When stannous chloride (C2/m) is calculated with LDA, the conventional cell volume is 452.3 Å³ and the number of atoms in the cell is 18.

When Bi2LaLi3 (P-3m1) is calculated with MS1, the conventional cell volume is 144.2 Å³ and the number of atoms in the cell is 6.

When LaBiO3 (R3c) is calculated with PBEsol, the conventional cell volume (hexagonal axes) is 499.1 Å³ and the number of formula units Z is 6.

When PtLi2H4 (I4/mmm) is calculated with LDA, the conventional cell volume (14 atoms) is 123.4 Å³.